{"formula": "CaRh2GaSi", "sg": "P4/nmm", "xc": "r2SCAN meta-GGA", "optical reflectivity R at 450 nm [%]": 51, "optical reflectivity R at 550 nm [%]": 56, "optical reflectivity R at 633 nm [%]": 63, "optical reflectivity R at 650 nm [%]": 64}
{"formula": "Y6As5Te", "sg": "C2/m", "xc": "r2SCAN+rVV10", "optical reflectivity R at 450 nm [%]": 36, "optical reflectivity R at 550 nm [%]": 37, "optical reflectivity R at 633 nm [%]": 34, "optical reflectivity R at 650 nm [%]": 34}